First-principles data

At the r2SCAN level, GeSc₆Zn₅ (space group No. 65) shows a ρλ along the worst axis of 22.5 ×10⁻¹⁶ Ω m².
At the r2SCAN+U level, BaCoF₆Sr (space group No. 163) shows a mean Ba Bader volume of 26.7 Å^3, a mean Sr Bader volume of 17.4 Å^3, a mean Co Bader volume of 9.3 Å^3 and a mean F Bader volume of 17.6 Å^3.
At the WC level, delafossite CuLaO₂ (space group No. 166) (+2% [11-20] uniaxial strain) shows a lowest optical phonon frequency at Γ (imaginary shown as negative) of 117.7 cm-1.
At the r2SCAN level, BaMnCm₂S₅ (space group No. 140) shows a B_0 of 64 GPa.